DFT results

Q: What does DFT (r2SCAN) give for orthorhombic La3Ag2Au9 (space group Immm)?
A: The volume is 22.0 Å³/atom.

Q: What does DFT (r2SCAN) give for monoclinic NiGa2S4 (space group C2)?
A: The mean phonon frequency (Ni) is 174 cm-1, the mean phonon frequency (Ga) is 180 cm-1 and the mean phonon frequency (S) is 264 cm-1.

Task: estimate the r2SCAN+rVV10 result for cubic PdSiSe (space group P2_13).
Answer: shear modulus 64.3 GPa and Young's modulus 165 GPa

Q: What does N12 give for monoclinic Cu4SnSiTe6 (space group Cm) (remark: doubtful: it includes the strain energy of another functional's geometry)?
A: The formation energy is -0.08 eV/atom.

Q: What does DFT (PBEsol) give for BeZn3Te4 (space group P3m1)?
A: The lowest optical phonon at the zone centre (negative if imaginary) is 35.37 cm⁻¹, the mean lattice thermal conductivity at 300 K is 14.94 W/(m K), the lattice thermal conductivity across the c axis at 300 K is 16.11 W/(m K), the lattice thermal conductivity along the c axis at 300 K is 12.60 W/(m K) and the mean lattice thermal conductivity at 300 K with a single isotope of each element is 15.57 W/(m K).

Task: estimate the MACE-MPA-0 (machine-learned potential) result for orthorhombic Zr4TiZn (space group Cmmm).
Answer: bulk modulus 93 GPa

Task: estimate the DFT (r2SCAN) result for hexagonal Zr3ZnC2 (space group P6_3/mmc).
Answer: elastic constant (C11) 300 GPa, elastic constant (C12) 99.0 GPa, elastic constant (C13) 68.2 GPa, elastic constant (C33) 197 GPa and elastic constant (C44) 42.9 GPa

Q: What does PET-OMAD-S (machine-learned potential) give for monoclinic Ca2Ag3AuGe2S8 (space group P2)?
A: The volume is 21.2 Å³/atom.

Task: estimate the DFT (r2SCAN) result for tetragonal Mn4Ir3Al (space group P4/mmm).
Answer: shear modulus 101 GPa and Young's modulus 254 GPa

Q: What does DFT (r2SCAN) give for tetragonal Sc2FeIr5B2 (space group P4/mbm)?
A: The log moment slope with log volume is 0.39 and the hydrostatic bulk modulus is 250 GPa.

Q: What does r2SCAN+rVV10 give for Ga2Se3 (space group I41md) (at 600 K)?
A: The frequency below which heat is carried (50%) is 26 cm-1 and the frequency below which heat is carried (90%) is 132 cm-1.

Q: What does DFT (r2SCAN) give for tetragonal LaPtZnGe2 (space group I-4m2)?
A: The width of hyperbolic range is 0.00 eV and the mean interband ε2 from 800 to 2500 nm is 26.

Task: estimate the PET-OMat-S (machine-learned potential) result for orthorhombic RuNiGaSi (space group Pmmm).
Answer: lowest optical phonon at the zone centre (negative if imaginary) 108.1 cm⁻¹

Task: estimate the DFT (r2SCAN) result for tetragonal BaAg2As2 (space group I4/mmm).
Answer: calculated band gap 0.00 eV

Task: estimate the DD-RSH-CAM result for Li on Sr's site in SrMg3SiN4 (space group I41/a) (remark: further charges may be stable).
Answer: transition level above valence band (0/-1) 0.93 eV and transition level below conduction band (0/-1) 3.48 eV

Q: What does r2SCAN+rVV10 give for orthorhombic SrIn2PaCl8 (space group Pmmm)?
A: The sizes of spin moments (with spin-orbit coupling, Pa) is 0.84 μB.

Task: estimate the r2SCAN+rVV10 result for Be (0001)/cubic GaN (110).
Answer: shortest distance across 1.69 Å and interface dipole 1.09 eV

Task: estimate the r2SCAN+U result for monoclinic ZrVO4 (space group C2/m) (at T = 300 K).
Answer: lattice thermal conductivity within one 100 nm grain (a) 4.3 W/(m K), lattice thermal conductivity within one 100 nm grain (b) 5.3 W/(m K) and lattice thermal conductivity within one 100 nm grain (c) 3.6 W/(m K)

Task: estimate the DFT (PBEsol) result for tetragonal ScGaAlN3 (space group I4mm).
Answer: hole mass (harmonic mean over directions) 0.311 m_e, shear modulus (Hill average) 155.7 GPa, Young's modulus (Hill average) 378.9 GPa, elastic constant C11 446.4 GPa and elastic constant C12 51.36 GPa

Q: What does DFT (r2SCAN) give for the interchange of one V atom and one Zn atom in brannerite-type ZnV2O6 (charge: 0)?
A: The energy to exchange two nearby atoms is 2.34 eV.

Task: estimate the r2SCAN with spin–orbit coupling result for n-type conduction in trigonal SrBPO5 (space group P3_121).
Answer: Seebeck coefficient at 600 K (doping 1e+18 per cm³) -493 μV/K, Seebeck coefficient at 600 K (doping 1e+19 per cm³) -297 μV/K and Seebeck coefficient at 600 K (doping 1e+20 per cm³) -123 μV/K

Q: What does DFT (r2SCAN) give for monoclinic La6Ag2N (space group P2_1/c)?
A: The states at the Fermi level per eV per atom of its element (La 5d) is 1.01, the states at the Fermi level per eV per atom of its element (La 4f) is 0.093, the states at the Fermi level per eV per atom of its element (Ag 4d) is 0.057 and the states at the Fermi level per eV per atom of its element (N 2p) is 0.095.

Task: estimate the DFT (r2SCAN) result for cubic TaMnCo4 (space group F-43m).
Answer: sizes of spin moments (with spin-orbit coupling, Ta) 0.46 μB, sizes of spin moments (with spin-orbit coupling, Mn) 3.59 μB, sizes of spin moments (with spin-orbit coupling, Co) 1.67 μB and net spin moment (with spin-orbit coupling) 9.11 μB per formula unit

Task: estimate the DFT (PBEsol) result for CaAl2Si2O8 (space group P-3).
Answer: calculated band gap 4.92 eV

Q: What does DFT (r2SCAN) give for tetragonal Sc3TiZn4 (space group P4/mmm)?
A: The mean field temperature is 128 K, the magnon bandwidth is 126 meV and the fastest magnon speed is 40 km/s.

Task: estimate the r2SCAN+rVV10 result for MnZr4Te8 (space group C2/m).
Answer: elastic constant (C44) 33.6 GPa, elastic constant (C55) 30.2 GPa, elastic constant (C66) 30.4 GPa, elastic constant (C15) -0.3 GPa, elastic constant (C25) -7.4 GPa and elastic constant (C35) 7.0 GPa

Task: estimate the r2SCAN shifted to the HSE06 gap result for YZr2F11 (space group Ibam).
Answer: refractive index at 589 nm (along a) 1.52, refractive index at 589 nm (along b) 1.52 and refractive index at 589 nm (along c) 1.50

Q: What does DFT (r2SCAN) give for tetragonal Er2Pd2In (space group P4/mbm)?
A: The absorption of a small sphere in water (400 to 700 nm) is 20 μm²/μm³ and the absorption of a small sphere in water (700 to 1350 nm) is 5.9 μm²/μm³.

Task: estimate the r2SCAN+rVV10 result for tetragonal Cs3Np2OCl10 (space group I4/mmm).
Answer: nearest neighbours (Np–O) 2.04 Å, nearest neighbours (Np–Cl) 2.58 Å and nearest neighbours (Cs–Cl) 3.51 Å

Q: What does r2SCAN+rVV10 give for a-S-As-Ge (15 at.% As and 6 at.% Ge, balance S) (remark: a learned potential made the glass)?
A: The density is 2.51 g/cm³.

Q: What does DFT-LDA give for orthorhombic TaTiW (space group Imma) (remark: doubtful: it includes the strain energy of another functional's geometry)?
A: The formation energy is 0.00 eV/atom.

Task: estimate the hybrid DFT (HSE06) result for HfZr2Pd4P4 (space group Pm).
Answer: calculated band gap with spin-orbit coupling 0.00 eV